Simulation summary

Cs2LiMnCl6 (C2/m) by r²SCAN+U+rVV10 => Curie Weiss temperature 17 K
GaVO₄ (F4̄3m) by r²SCANh+SOC => computed band gap 4.85 eV